r²SCAN run on Hf₄Sc₈KC₉Cl₆ [C2/m, No. 12] finished: unit-cell volume (Z = 2) = 947.5 Å³